Calculated properties

Nb5Co (space group Cmmm), (101) surface, no spin; r2SCAN; surface energy γ: 2.51 J/m2
D019 Mn₃Ge, (0001) face, Mn₃Ge termination above Mn₃Ge; r2SCAN; surface energy γ: 1.26 J/m2
Al₃AuHf₂ (space group #166), (10-11) face; r2SCAN; surface energy γ: 1.77 J/m2
Ga₃Ti₂Zr₃ (space group #193), (10-10) face; r2SCAN; surface energy γ: 1.92 J/m2